At the HSE06 level, orthorhombic Au2Mn [#71] shows a lowest optical phonon at the zone centre (negative if imaginary) of 97.37 cm⁻¹. At the PET-OMAD-S+D3(BJ) (machine-learned potential) level, VOCl2Br [C2/m] (on the lattice of TaOCl2Br) shows a lowest optical phonon at the zone centre (negative if imaginary) of -631.1 cm⁻¹. According to PET-OMat-S (machine-learned potential), Mn2Fe3Pd3 [R-3m] (remark: not the ground state) has a lowest optical phonon at the zone centre (negative if imaginary) of 38.05 cm⁻¹. At the r²SCAN level, hexagonal ordered In1.5Al0.5O3 [#187] (+0.8% uniaxial strain along [11-20]) shows a lowest optical phonon at the zone centre (negative if imaginary) of 83.19 cm⁻¹. According to N12, rhombohedral PbSSeSn [#160] has a lowest optical phonon at the zone centre (negative if imaginary) of -27.06 cm⁻¹. According to MACE-MPA-0 (machine-learned potential), CaPd2PSb [I4mm] has a lowest optical phonon at the zone centre (negative if imaginary) of 16.04 cm⁻¹. At the HSE06 level, monoclinic MgPZn [#12] shows a lowest optical phonon at the zone centre (negative if imaginary) of 89.79 cm⁻¹. According to r2SCAN+D3(BJ), orthorhombic carbon diselenide [#64] (at 3 GPa) (remark: doubtful: two programs disagree under rVV10) has a lowest optical phonon at the zone centre (negative if imaginary) of 50.72 cm⁻¹. At the vdW-DF2 level, rhombohedral AuFK2 [#166] shows a lowest optical phonon at the zone centre (negative if imaginary) of 72.21 cm⁻¹. At the PET-OMat-S (machine-learned potential) level, cubic Fe5Nb [#216] (at 6 GPa) shows a lowest optical phonon at the zone centre (negative if imaginary) of 139.9 cm⁻¹. At the PBEsol level, hexagonal B2LuRh3 [#191] shows a lowest optical phonon at the zone centre (negative if imaginary) of 69.69 cm⁻¹, a resistivity from phonons at 300 K (in the basal plane) of 83.69 μΩ cm, a resistivity from phonons at 300 K (along c) of 13.67 μΩ cm, an electron-phonon coupling constant λ of 0.727 and an electrons' mean free path at 300 K of 4.971 nm. At the PET-OMat-S+D3(BJ) (machine-learned potential) level, orthorhombic ordered ZnS0.4Te0.6 [#44] shows a lowest optical phonon at the zone centre (negative if imaginary) of 42.90 cm⁻¹, a mean lattice thermal conductivity at 300 K of 7.558 W/(m K) and a mean lattice thermal conductivity at 300 K with a single isotope of each element of 7.798 W/(m K). According to PBEsol, normal spinel dimagnesium titanate has a lowest optical phonon at the zone centre (negative if imaginary) of 197.0 cm⁻¹, a mean lattice thermal conductivity at 300 K of 25.94 W/(m K) and a mean lattice thermal conductivity at 300 K with a single isotope of each element of 26.50 W/(m K). At the PBEsol level, full-Heusler Co2ScSn shows a lowest optical phonon at the zone centre (negative if imaginary) of 186.1 cm⁻¹. At the r²SCAN level, orthorhombic GeO4Ti [#65] (-1.5% uniaxial strain along [001]) shows a lowest optical phonon at the zone centre (negative if imaginary) of 150.1 cm⁻¹, a mean lattice thermal conductivity at 300 K of 25.66 W/(m K) and a mean lattice thermal conductivity at 300 K with a single isotope of each element of 26.23 W/(m K). At the PET-OMat-S (machine-learned potential) level, Y2Pt2In [Immm] shows a lowest optical phonon at the zone centre (negative if imaginary) of 43.78 cm⁻¹. At the MACE-MPA-0 (machine-learned potential) level, monoclinic F4SbTl [#5] (+1% biaxial strain in the (001) plane) shows a lowest optical phonon at the zone centre (negative if imaginary) of 32.99 cm⁻¹. According to LDA, rhombohedral AsInS2 [#160] (remark: doubtful: it relaxed to a cell whose proportions differ from the given one's by over 8%) has a lowest optical phonon at the zone centre (negative if imaginary) of 63.48 cm⁻¹. According to PET-OMat-S (machine-learned potential), Cs2KRbPt2C4 [Cm] has a lowest optical phonon at the zone centre (negative if imaginary) of 27.81 cm⁻¹. According to PBEsol, rhombohedral elemental bismuth [#166] (+1.6% biaxial strain in the (11-20) plane, other dimensions held) has a lowest optical phonon at the zone centre (negative if imaginary) of 67.78 cm⁻¹. At the MACE-MPA-0 (machine-learned potential) level, cubic AsAuCaSr [#216] shows a lowest optical phonon at the zone centre (negative if imaginary) of 72.13 cm⁻¹. According to PBEsol, orthorhombic ordered W0.5Mo0.5O2 [#65] has a lowest optical phonon at the zone centre (negative if imaginary) of 136.2 cm⁻¹. According to PET-OMAD-S (machine-learned potential), orthorhombic Ga2SiSnSr3 [#44] (+1.5% shear strain between [001] and [100]) has a lowest optical phonon at the zone centre (negative if imaginary) of 46.58 cm⁻¹. According to SevenNet-l3i5 (machine-learned potential), hexagonal HfLuN [#187] has a lowest optical phonon at the zone centre (negative if imaginary) of 28.75 cm⁻¹.